Simulation summary

Calculations on Ni$_{3}$O$_{8}$ (R$\bar{3}$, No. 148) with r²SCAN+U yield an electric field gradient V$_{zz}$ at Ni of -1.46 ×10²¹ V/m², an asymmetry parameter of the electric field gradient at Ni of 0.18, an absolute value of eQV_zz/h at the nickel nucleus of 5.73 MHz and a highest Ni NQR frequency of 2.88 MHz.